Zr₅CoPb₃ (P6₃/mcm) was studied in r2SCAN, where its mean spins within spheres (Co) equals 1.34 μB.